Simulation summary

- tetragonal intermetallic LaPtCuIn2 (#129): r²SCAN occupation n_3d per Cu atom 9.7, occupied Cu 3d band center relative to the Fermi level -3.01 eV, occupation n_5s per In atom 1.2, occupied In 5s band center relative to the Fermi level -5.80 eV, occupation n_5p per In atom 2.2, occupied In 5p band center relative to the Fermi level -2.63 eV
- tetragonal HoO4P (#141): r²SCAN occupation n_5d per Ho atom 1.2, occupied Ho 5d band centre relative to the VBM -3.42 eV, occupation n_3p per P atom 1.0, occupied P 3p band centre relative to the VBM -5.06 eV, occupation n_2p per O atom 5.0, occupied O 2p band centre relative to the VBM -2.62 eV
- rhombohedral TlHoTe2 (thallium holmium telluride) (#166): r2SCAN+rVV10 occupation n_6s per Tl atom 1.9, occupied Tl 6s band centre relative to the VBM -5.52 eV, occupation n_6p per Tl atom 1.0, occupation n_5d per Ho atom 1.9, occupation n_5s per Te atom 1.7, occupied Te 5s band centre relative to the VBM -11.36 eV
- monoclinic Ag3AsBr2F6 (#12): r²SCAN occupation n_4p per Br atom 5.5, occupied Br 4p band centre relative to the VBM -2.66 eV, occupation n_2p per F atom 5.6, occupied F 2p band centre relative to the VBM -5.16 eV
- orthorhombic BaDy2CoO5 (barium dysprosium cobalt oxide) (#62): r2SCAN+U occupation n_5p per Ba atom 5.9, occupied Ba 5p band centre relative to the VBM -11.61 eV, occupation n_5d per Dy atom 1.3, occupied Dy 5d band centre relative to the VBM -3.14 eV, occupation n_3d per Co atom 7.2, occupied Co 3d band centre relative to the VBM -2.90 eV
- Ti6AuSn (Pm-3): r²SCAN occupation n_3d per Ti atom 3.0, occupied Ti 3d band center relative to the Fermi level -1.19 eV, occupation n_5d per Au atom 9.4, occupied Au 5d band center relative to the Fermi level -5.49 eV, occupation n_5s per Sn atom 1.3, occupied Sn 5s band center relative to the Fermi level -8.43 eV
- orthorhombic B2NbO6Tl (#33): r²SCAN occupation n_6s per Tl atom 1.9, occupied Tl 6s band centre relative to the VBM -2.21 eV, occupation n_6p per Tl atom 0.4, occupied Tl 6p band centre relative to the VBM -2.44 eV, occupation n_4d per Nb atom 2.6, occupied Nb 4d band centre relative to the VBM -3.53 eV
- tetragonal intermetallic ScNi2Rh (#123): r²SCAN occupation n_3d per Sc atom 2.0, occupied Sc 3d band center relative to the Fermi level -2.50 eV, occupation n_3d per Ni atom 8.8, occupied Ni 3d band center relative to the Fermi level -1.79 eV, occupation n_4d per Rh atom 8.4, occupied Rh 4d band center relative to the Fermi level -2.55 eV
- Ti6Fe5Zn (Immm): r²SCAN occupation n_3d per Ti atom 3.0, occupied Ti 3d band center relative to the Fermi level -1.88 eV, occupation n_3d per Fe atom 6.9, occupied Fe 3d band center relative to the Fermi level -1.96 eV, occupation n_3d per Zn atom 9.9, occupied Zn 3d band center relative to the Fermi level -7.41 eV
- orthorhombic Ti3Mn4Ge4 (titanium manganese germanide) (#71): r²SCAN occupation n_3d per Ti atom 2.9, occupied Ti 3d band center relative to the Fermi level -1.78 eV, occupation n_3d per Mn atom 5.8, occupied Mn 3d band center relative to the Fermi level -2.52 eV, occupation n_4s per Ge atom 1.4, occupied Ge 4s band center relative to the Fermi level -9.53 eV
- triclinic C16H12N2O4PbS (#2): r2SCAN+rVV10 occupation n_6p per Pb atom 1.0, occupied Pb 6p band centre relative to the VBM -3.39 eV, occupation n_2p per C atom 2.6, occupied C 2p band centre relative to the VBM -5.53 eV, occupation n_2p per O atom 4.7, occupied O 2p band centre relative to the VBM -3.39 eV
- hexagonal Ba3Sr2Sb3 (barium strontium antimonide) (#193): r2SCAN+rVV10 occupation n_5p per Ba atom 6.0, occupied Ba 5p band centre relative to the VBM -13.97 eV, occupation n_5s per Sb atom 1.8, occupied Sb 5s band centre relative to the VBM -8.57 eV, occupation n_5p per Sb atom 4.9, occupied Sb 5p band centre relative to the VBM -1.77 eV
- monoclinic As2Ba6I3Rh (#12): r2SCAN+rVV10 occupation n_5p per Ba atom 6.0, occupied Ba 5p band centre relative to the VBM -12.81 eV, occupation n_4d per Rh atom 9.2, occupied Rh 4d band centre relative to the VBM -0.50 eV, occupation n_4s per As atom 1.8, occupied As 4s band centre relative to the VBM -8.27 eV
- monoclinic C5H6N2O4 (#15): r2SCAN+rVV10 occupation n_2p per N atom 2.0, occupied N 2p band centre relative to the VBM -6.96 eV
- triclinic C4H4ClCuN2S (#2): r2SCAN+rVV10 occupation n_3d per Cu atom 9.7, occupied Cu 3d band centre relative to the VBM -1.15 eV, occupation n_2p per C atom 2.3, occupied C 2p band centre relative to the VBM -6.62 eV, occupation n_2p per N atom 3.1, occupied N 2p band centre relative to the VBM -6.58 eV
- triclinic C28H22Cl4O4 (#2): r2SCAN+rVV10 occupation n_3p per Cl atom 5.1, occupied Cl 3p band centre relative to the VBM -3.86 eV
- Na2CeP2 (P-3m1): r²SCAN occupation n_5d per Ce atom 2.2, occupation n_4f per Ce atom 1.0, occupied Ce 4f band centre relative to the VBM -0.38 eV, occupation n_3p per P atom 4.1, occupied P 3p band centre relative to the VBM -1.10 eV
- hexagonal intermetallic BaMg6Sn4 (#187): r²SCAN occupation n_5p per Ba atom 6.0, occupied Ba 5p band center relative to the Fermi level -14.34 eV, occupation n_5s per Sn atom 1.7, occupied Sn 5s band center relative to the Fermi level -7.68 eV, occupation n_5p per Sn atom 4.1, occupied Sn 5p band center relative to the Fermi level -2.58 eV
- tetragonal LaRuSi3 (lanthanum ruthenium silicide) (#107): r²SCAN occupation n_5d per La atom 2.3, occupied La 5d band center relative to the Fermi level -2.99 eV, occupation n_4f per La atom 0.2, occupied La 4f band center relative to the Fermi level -1.85 eV, occupation n_4d per Ru atom 7.6, occupied Ru 4d band center relative to the Fermi level -2.63 eV
- FrK3Se2 (Pmc21): r2SCAN+rVV10 occupation n_3p per K atom 6.0, occupied K 3p band centre relative to the VBM -13.61 eV, occupation n_4p per Se atom 5.4, occupied Se 4p band centre relative to the VBM -0.46 eV
- tetragonal Cl4FGaK2 (#123): r2SCAN+rVV10 occupation n_3p per K atom 6.0, occupied K 3p band centre relative to the VBM -11.19 eV, occupation n_4s per Ga atom 0.7, occupied Ga 4s band centre relative to the VBM -6.82 eV, occupation n_4p per Ga atom 0.8, occupied Ga 4p band centre relative to the VBM -3.15 eV
- cubic intermetallic SrMg3Ni (#221): r²SCAN occupation n_3d per Ni atom 9.2, occupied Ni 3d band center relative to the Fermi level -1.73 eV
- monoclinic intermetallic La2AgIn2 (#12): r²SCAN occupation n_5s per In atom 1.2, occupied In 5s band center relative to the Fermi level -5.41 eV, occupation n_5p per In atom 2.3, occupied In 5p band center relative to the Fermi level -1.49 eV
- tetragonal C3H6N2O (#88): r2SCAN+rVV10 occupation n_2p per C atom 2.5, occupied C 2p band centre relative to the VBM -5.47 eV, occupation n_1s per H atom 0.6, occupied H 1s band centre relative to the VBM -6.10 eV, occupation n_2p per O atom 4.7, occupied O 2p band centre relative to the VBM -2.87 eV
- orthorhombic GaNb2S4 (gallium niobium sulfide) (#44): r²SCAN occupation n_4s per Ga atom 1.8, occupied Ga 4s band center relative to the Fermi level -3.90 eV, occupation n_4p per Ga atom 1.1, occupation n_4d per Nb atom 4.1, occupation n_3p per S atom 4.4, occupied S 3p band center relative to the Fermi level -3.51 eV
- monoclinic CuScSe2 (copper scandium selenide) (#12): r²SCAN occupation n_3d per Cu atom 9.8, occupied Cu 3d band centre relative to the VBM -2.35 eV, occupation n_3d per Sc atom 1.7, occupation n_4p per Se atom 4.8, occupied Se 4p band centre relative to the VBM -3.33 eV
- trigonal GeP (#164): r2SCAN+rVV10 occupation n_4s per Ge atom 1.3, occupied Ge 4s band center relative to the Fermi level -10.47 eV, occupation n_4p per Ge atom 2.5, occupation n_3p per P atom 3.5, occupied P 3p band center relative to the Fermi level -4.13 eV
- orthorhombic Cl2FY (#71): r2SCAN+rVV10 occupation n_4d per Y atom 1.1, occupied Y 4d band centre relative to the VBM -2.18 eV, occupation n_3p per Cl atom 5.4, occupied Cl 3p band centre relative to the VBM -1.03 eV, occupation n_2p per F atom 5.6, occupied F 2p band centre relative to the VBM -3.28 eV
- monoclinic intermetallic Mg5In2Sn2 (#12): r²SCAN occupation n_5p per Sn atom 3.7, occupied Sn 5p band center relative to the Fermi level -2.75 eV
- rhombohedral intermetallic Sc4NiPt2 (#166): r²SCAN occupation n_3d per Sc atom 1.8, occupied Sc 3d band center relative to the Fermi level -2.45 eV, occupation n_3d per Ni atom 8.9, occupied Ni 3d band center relative to the Fermi level -2.03 eV, occupation n_5d per Pt atom 8.9, occupied Pt 5d band center relative to the Fermi level -4.25 eV
- triclinic C10H10N2O4 (#2): r2SCAN+rVV10 occupation n_2p per C atom 2.5, occupied C 2p band centre relative to the VBM -5.02 eV, occupation n_1s per H atom 0.6, occupied H 1s band centre relative to the VBM -4.86 eV, occupation n_2p per O atom 4.2, occupied O 2p band centre relative to the VBM -4.14 eV
- ScSe2 (P-1): r2SCAN+rVV10 occupation n_3d per Sc atom 1.6, occupation n_4p per Se atom 4.5, occupied Se 4p band centre relative to the VBM -2.22 eV